Calculated properties

r2SCAN predicts that the 193Ir Mössbauer spectrum of Ir₆TiMg₅ (Immm) has an average Mössbauer isomer shift (IS) referenced to iridium metal of 0.09 mm/s.
r2SCAN gives the 193Ir Mössbauer spectrum of CuIr₅Mg₂B₂ (P4/mbm) an average Mössbauer isomer shift (IS) referenced to iridium metal of -0.32 mm/s.
r2SCAN gives the 193Ir Mössbauer spectrum of In₃Ir₅ (Cmmm) an average Mössbauer isomer shift (IS) referenced to iridium metal of -0.94 mm/s.
r2SCAN predicts that the 193Ir Mössbauer spectrum of GaIr₂CaGe (P4/nmm) has an average Mössbauer isomer shift (IS) referenced to iridium metal of 0.30 mm/s.
r2SCAN gives the 193Ir Mössbauer spectrum of Ca2Ir5Ga4 (Fmmm) an average Mössbauer isomer shift (IS) referenced to iridium metal of -0.06 mm/s.